We ran r2SCAN+U on Ba2MnNbO6 [I4/mmm] and found that its vibrational contribution to the entropy at 50 K is 15 J/(mol K), its vibrational contribution to the entropy at 100 K is 59 J/(mol K), its vibrational contribution to the entropy at 200 K is 151 J/(mol K), its vibrational contribution to the entropy at 298 K is 226 J/(mol K), its vibrational contribution to the entropy at 600 K is 381 J/(mol K) and its vibrational contribution to the entropy at 1000 K is 504 J/(mol K). When Heusler MnRh2Si is calculated with DFT-r2SCAN, the E above hull is 0.0 meV atom⁻¹, the cohesive energy Ec is 5.44 eV per atom, the D(EF) is 0.27 per eV per atom, the bare electronic specific heat coefficient γ is 2.56 mJ/(mol K²) and the theoretical density is 9.12 g/cm3. When Zr2GeN [P63/mmc] (element: Ge) is calculated with a learned potential, harmonic, on a structure that the potential relaxed and DFT didn't, the upper-to-lower edge frequency ratio of the lowest phonon band gap (machine-learning potential, 1 if no gap) is 1.62, the zero-point vibrational energy (ZPVE) from a machine-learning interatomic potential is 47.6 meV atom⁻¹, the vibrational entropy at 298 K from a machine-learning potential is 103.2 J/(mol K), the Ge phonon band center (MLIP) is 150 cm^-1 and the MLIP-predicted per-axis RMS thermal displacement of Ge atoms at 298 K is 0.088 Å. When Pd5Ir [#65] is calculated with DFT-r2SCAN, the E above hull is 100 meV atom⁻¹, the cohesive energy Ec is 4.50 eV per atom, the D(EF) is 1.51 per eV per atom, the bare electronic specific heat coefficient γ is 21.30 mJ/(mol K²), the theoretical density is 13.56 g/cm3 and the heat of formation with spin-orbit effects included is 0.083 eV per atom. We ran PBEsol+DMFT on Ni2SrB2N [#139] (lattice parameters set to SrRh2B2N values) and found that its electronic specific-heat coefficient γ is 8.148 mJ/(mol K²). When InHgI [#156] is calculated with r2SCAN+rVV10, the E above hull is 62 meV atom⁻¹, the cohesive energy Ec is 1.90 eV per atom, the D(EF) is 0.02 per eV per atom, the bare electronic specific heat coefficient γ is 0.18 mJ/(mol K²), the theoretical density is 7.11 g/cm3 and the heat of formation with spin-orbit effects included is -0.265 eV per atom. When Al2MgSe4 [#121] is calculated with DFT-PBEsol, the minimum optical phonon frequency ω_min at the Γ point (imaginary modes negative) is 85.18 cm^-1, the αV/3 (300 K) is 7.336 ppm/K, the average Grüneisen parameter at 300 K is 0.542, the isobaric heat capacity Cp at T = 300 K is 159.18 J/(mol K) and the third-law entropy at 298.15 K is 225.61 J/(mol K). When Zr2AuS4 [#227] is calculated with DFT-r2SCAN, the E above hull is 136 meV atom⁻¹, the cohesive energy Ec is 5.20 eV per atom, the D(EF) is 0.47 per eV per atom, the bare electronic specific heat coefficient γ is 7.84 mJ/(mol K²), the theoretical density is 5.55 g/cm3 and the heat of formation with spin-orbit effects included is -1.397 eV per atom. When AuPd [Pmma] (on the lattice of AuAg) is calculated with PBEsol+DMFT, the electronic specific-heat coefficient γ is 1.616 mJ/(mol K²). We ran PET-OMAD-S (machine-learned potential) on cubic antiperovskite Mg3NSb and found that its αV/3 (300 K) is 13.62 ppm/K, its average Grüneisen parameter at 300 K is 1.525, its isobaric heat capacity Cp at T = 300 K is 110.60 J/(mol K) and its third-law entropy at 298.15 K is 127.00 J/(mol K). When Al2Co3Hf [#123] is calculated with DFT-r2SCAN, the E above hull is 118 meV atom⁻¹, the cohesive energy Ec is 5.05 eV per atom, the D(EF) is 0.29 per eV per atom, the bare electronic specific heat coefficient γ is 4.14 mJ/(mol K²), the theoretical density is 8.72 g/cm3 and the heat of formation with spin-orbit effects included is -0.434 eV per atom. When Sn2CaSrO6 [#26] is calculated with DFT-r2SCAN, the vibrational contribution to the entropy at 50 K is 11 J/(mol K), the vibrational contribution to the entropy at 100 K is 50 J/(mol K), the vibrational contribution to the entropy at 200 K is 137 J/(mol K), the vibrational contribution to the entropy at 298 K is 210 J/(mol K), the vibrational contribution to the entropy at 600 K is 363 J/(mol K) and the vibrational contribution to the entropy at 1000 K is 486 J/(mol K). We ran DFT-r2SCAN on Sn3Pd5Ca [#63] and found that its E above hull is 84 meV atom⁻¹, its cohesive energy Ec is 4.16 eV per atom, its D(EF) is 0.40 per eV per atom, its bare electronic specific heat coefficient γ is 8.55 mJ/(mol K²), its theoretical density is 8.22 g/cm3 and its heat of formation with spin-orbit effects included is -0.555 eV per atom. We ran DFT-r2SCAN on ZnPrSbO [#129] and found that its CV,m at 50 K is 34.8 J/(mol K), its CV,m at 100 K is 62.0 J/(mol K), its CV,m at 200 K is 84.0 J/(mol K), its CV,m at 298 K is 91.6 J/(mol K), its CV,m at 600 K is 97.6 J/(mol K) and its CV,m at 1000 K is 98.8 J/(mol K). We ran r2SCAN+rVV10 on HgPb2O2I2 [#12] and found that its CV,m at 50 K is 89.6 J/(mol K), its CV,m at 100 K is 123.2 J/(mol K), its CV,m at 200 K is 151.2 J/(mol K), its CV,m at 298 K is 162.4 J/(mol K), its CV,m at 600 K is 170.8 J/(mol K) and its CV,m at 1000 K is 173.6 J/(mol K). When TaWMo2 [Immm] is calculated with PBEsol+DMFT, the electronic specific-heat coefficient γ is 3.944 mJ/(mol K²). When VZrHfN2 [#8] (lattice parameters set to HfZrTiN2 values) is calculated with PBEsol+DMFT, the electronic specific-heat coefficient γ is 6.015 mJ/(mol K²). When CuSn with Co on 1 of 10 Cu sites and Al on 5 of 10 Sn sites is calculated with DFT-r2SCAN (remark: it fails the test of stability), the volume change vs. the unreacted elements is -2.59 %, the formation energy relative to the pure elements is -0.0391 eV/atom and the formation energy relative to competing phases is 0.1645 eV/atom. When Nb8BC3 [C2/m] is calculated with PBEsol+DMFT, the electronic specific-heat coefficient γ is 13.06 mJ/(mol K²). When MnGeO4 [#65] is calculated with r2SCAN, quasi-harmonic to first order, at constant pressure, with the electrons' part, if any, the constant-pressure heat capacity Cp at 300 K computed with the r2SCAN functional is 103.2 J/(mol K). We ran first-order quasi-harmonic phonons in HSE06 (with r2SCAN's k-mesh correction) on MgCs2S2 [#72] and found that its B_Reuss at 300 K from HSE06 is 17.4 GPa, its coefficient of linear thermal expansion αL at 300 K, averaged over directions (HSE06 hybrid functional) is 26.9 ppm/K, its mode-averaged Gruneisen parameter ⟨γ⟩ from HSE06 at T = 300 K is 1.39, its HSE06 isobaric heat capacity at 300 K is 121.5 J/(mol K), its (∂P/∂T)_V at 300 K (HSE06) is 1.59 MPa/K and its HSE06 equilibrium volume at 300 K with phonon contributions is 34.75 A^3/atom. When Cu2ScYSi2 [#164] is calculated with DFT-r2SCAN, the E above hull is 14 meV atom⁻¹, the cohesive energy Ec is 4.91 eV per atom, the D(EF) is 0.34 per eV per atom, the bare electronic specific heat coefficient γ is 4.86 mJ/(mol K²) and the theoretical density is 5.12 g/cm3. When Cu9Al4 with silver occupying 18 out of 36 copper sites is calculated with DFT-r2SCAN, the volume change vs. the unreacted elements is -2.51 %, the formation energy relative to the pure elements is -0.115 eV/atom and the formation energy relative to competing phases is 0.040 eV/atom. When Rh6USi4 [#187] is calculated with DFT-r2SCAN, the E above hull is 0.0 meV atom⁻¹, the cohesive energy Ec is 6.12 eV per atom, the D(EF) is 0.33 per eV per atom, the bare electronic specific heat coefficient γ is 8.5 mJ/(mol K²), the theoretical density is 10.1 g/cm3 and the heat of formation with spin-orbit effects included is -0.961 eV per atom.